According to r²SCAN, Ba₆Mg₇F₂₆ (No. 71) (at 300 K) has an intragrain lattice thermal conductivity along a for a grain size of 100 nm of 1.4 W m-1 K-1, an intragranular κ_lat along the b axis (grain size 100 nm) of 1.0 W m-1 K-1 and a κ_L ∥ c (within one 100 nm grain) of 0.92 W m-1 K-1.
According to r²SCAN, BaPd₁₂B₆ (No. 166) has an EFG tensor eigenvalue V_zz for Ba of -1.09 ×10²¹ V/m², an electric field gradient asymmetry η at the barium nucleus of 0.00, a magnitude of e²qQ/h at the Ba site of 6.19 MHz, a position of the highest-frequency peak in the barium NQR spectrum of 3.10 MHz, an EFG tensor eigenvalue V_zz for B of 0.84 ×10²¹ V/m² and an electric field gradient asymmetry η at the boron nucleus of 0.20.
At the r²SCAN level, Ni₂ZnSn (No. 225) shows a reflectivity (450 nm) of 42 %, a reflectivity (550 nm) of 44 %, a reflectivity (633 nm) of 35 % and a reflectivity (650 nm) of 35 %.
Experiment gives CdS (P63mc) a shear modulus of 15 GPa and a Young's modulus of 45 GPa. According to r²SCAN, wurtzite cadmium(II) sulfide has a shear modulus μ of 17 GPa and a modulus of elasticity in tension of 47 GPa.
At the r²SCAN level, the (010) Zr₃GaO surface (No. 63) shows a surface energy σ of 1.62 J/m2.
At the HSE06 + SOC level, electrons in Ag2MgGeTe4 (I-42m) shows a peak relaxation-time-normalized power factor at room temperature of 4.8 ×10¹⁰ W/(m K² s), a peak relaxation-time-normalized power factor at 600 K of 14 ×10¹⁰ W/(m K² s) and a peak relaxation-time-normalized power factor at 900 K of 25 ×10¹⁰ W/(m K² s).
At the HSE06 level, Cs₂AgPtO₄ (No. 38) shows a calculated min. direct gap of 1.41 eV.
At the r2SCAN+U level, Tl2InVF6 (P-1) shows a hole effective mass at 17° from [110] of 8.3 m_0, an effective mass of holes at 23° to the ab-plane normal of 15 m_0 and a hole effective mass at 19° from [11̄0] of 38 m_0.
At the HSE06 level, magnesium sulphide (No. 136) shows a calculated band gap of 4.51 eV.
According to r²SCAN, ZrMn₄Al (No. 216) has an interband ε_2 at 0.5 eV of 77, an interband ε_2 at 0.75 eV of 58, an interband ε_2 at 1 eV of 47, an interband ε_2 at 1.25 eV of 41, an interband ε_2 at 1.5 eV of 40 and an interband ε_2 at 2 eV of 27.
According to r2SCAN with HSE06 band edges, a boron monovacancy in LaCOB (No. 8) (site 4b at 0.31 0.2 0.76) (remark: further charges may be stable) has a ZPL position for electron capture by a center of charge -1 of 3.24 eV and a classical electron capture barrier for charge state -1 of 0.01 eV.
According to SevenNet-0 (machine-learned potential), Ga₄AsBi₃ (No. 121) (on the lattice of Ga4AsSb3) (remark: without LO-TO splitting) has a highest-frequency Γ mode without LO–TO splitting of 215 cm-1.
At the PBEsol level, ZrAuCu₄ (No. 216) (-0.8% biaxial strain in the (111) plane) shows a lowest zone-center optical phonon frequency (negative if imaginary) of 108.0 cm-1.
At the r²SCAN level, LuCdSn (No. 139) shows a lutetium 5d occupation number per atom of 2.4, an occupied Lu 5d band centre relative to E_F of -2.22 eV, a lutetium 4f occupation number per atom of 14, an occupied Lu 4f band centre relative to E_F of -5.38 eV, a cadmium 4d occupation number per atom of 9.9 and an occupied Cd 4d band centre relative to E_F of -9.38 eV.
According to r2SCAN+rVV10 shifted to the HSE06 gap, Cs2Ce2PaS6 (C2/m) has a calculated absorption threshold measured from the band-gap energy of 0.03 eV, an energy at which direct absorption first reaches 10 per micrometre of 4.69 eV, an α_dir(589 nm) of 6.0 per μm and a photovoltaic efficiency limit of a 0.5 μm film from direct optical transitions of 21.3 %.
According to r2SCAN+rVV10, BaHgUBr6 (P-31c) has an atomic volume of 41.5 Å3/atom.